| Formula | Symmetry | System | Method | Result |
|---|---|---|---|---|
| SrRuNiSi2 | I-4m2, #119 | - | PET-OMat-S (machine-learned potential) | shear modulus (Hill average) 61.31 GPa; Young's modulus (Hill average) 146.9 GPa; elastic constant C11 192.2 GPa; elastic constant C12 63.99 GPa; elastic constant C13 50.13 GPa; elastic constant C33 83.95 GPa |
| Cd2AsI | I-42d, #122 | - | PBEsol+D3 | shear modulus (Hill average) 8.80 GPa; Young's modulus (Hill average) 24.78 GPa; elastic constant C11 49.51 GPa; elastic constant C12 42.77 GPa; elastic constant C13 40.50 GPa |
| BaPbBO3Br | P3, #143 | - | SevenNet-0 (machine-learned potential) | shear modulus (Hill average) 9.21 GPa; Young's modulus (Hill average) 24.02 GPa; highest zone-centre vibration of the computed cell 1161 cm⁻¹; Poisson's ratio (Hill average) 0.303; longitudinal speed of sound in a polycrystal 2.609 km/s; transverse speed of sound in a polycrystal 1.387 km/s |
| La2Rh4FeSb3 | P-4m2, #115 | on the lattice of La2Rh4FeAs3 | PET-OMat-S (machine-learned potential) | shear modulus (Hill average) 50.89 GPa; Young's modulus (Hill average) 140.9 GPa; elastic constant C11 253.0 GPa; elastic constant C12 151.9 GPa; elastic constant C13 191.8 GPa; elastic constant C33 280.4 GPa |